FeMnPtAu$_5$ in Pmm2 by SOGGA -> volume of the conventional unit cell 124.4 Å³, number of formula units Z 1